Computed values

When W₃MoSe₂S₆ in P6₃/mmc is calculated with r2SCAN+rVV10, the volume of the unit cell is 450.7 Å³, the number of formula units Z is 2 and the volume per atom is 18.78 Å³.